Crystal & Symmetry & Functional & RPA surface energy [J/m2] \\
\hline
U2Ti & P6/mmm & RPA on RPBE's orbitals, for r2SCAN's lowest face & 2.19 \\
double perovskite Sr$_{2}$AlTaO$_{6}$ & Fm$\bar{3}$m & RPA on RPBE's orbitals, for PBEsol's lowest face & 1.48 \\